Computed values

zirconium tin oxide ZrSn2O6 (P-31m), S(i) | r²SCAN, against HSE06's band edges | donor transition level below the conduction band minimum: 1.66 eV | acceptor ionization energy ΔEA from the valence band edge: 3.68 eV | trap depth of the deepest defect level, relative to the nearest band edge: 1.79 eV
zinc-blende GaAs (F-43m), interstitial H | r²SCAN, against HSE06's band edges | donor transition level below the conduction band minimum: 0.53 eV | acceptor ionization energy ΔEA from the valence band edge: 0.83 eV | trap depth of the deepest defect level, relative to the nearest band edge: 0.53 eV | defect formation energy of the +1 hydrogen interstitial at the valence band edge with respect to gaseous H2: 1.49 eV
AsCs2LiO4 (Cmc21), H(i) | r²SCAN, against HSE06's band edges | donor transition level below the conduction band minimum: 2.12 eV | trap depth of the deepest defect level, relative to the nearest band edge: 2.12 eV | acceptor ionization energy ΔEA from the valence band edge: 3.70 eV | defect formation energy of the +1 hydrogen interstitial at the valence band edge with respect to gaseous H2: -1.66 eV
lutetium tantalum oxide LuTa3O9 (P21/m), F(i) | r²SCAN, against HSE06's band edges | donor transition level below the conduction band minimum: 2.84 eV | acceptor ionization energy ΔEA from the valence band edge: 2.09 eV | trap depth of the deepest defect level, relative to the nearest band edge: 2.09 eV
aluminum bismuth phosphide Al2BiP (I-42d), Zn(i) | r²SCAN+rVV10, against HSE06's band edges | donor transition level below the conduction band minimum: 0.70 eV | trap depth of the deepest defect level, relative to the nearest band edge: 0.70 eV
silver mercury aluminum sulfide AgHg2AlS4 (I-42m), Ag(i) | a hydrogen-like model (on r²SCAN's band mass) (remark: a hydrogen-like estimate) | donor transition level below the conduction band minimum: 0.01 eV | trap depth of the deepest defect level, relative to the nearest band edge: 0.01 eV
beta-F3Y, Cu(i) | r²SCAN, against HSE06's band edges | donor transition level below the conduction band minimum: 2.65 eV | acceptor ionization energy ΔEA from the valence band edge: 7.61 eV | trap depth of the deepest defect level, relative to the nearest band edge: 4.34 eV
potassium thallium uranium oxide KTl7U2O10 (P1), N(O) | r²SCAN, against HSE06's band edges | donor transition level below the conduction band minimum: 2.07 eV | dopant acceptor level above the VBM: 0.59 eV | trap depth of the deepest defect level, relative to the nearest band edge: 0.59 eV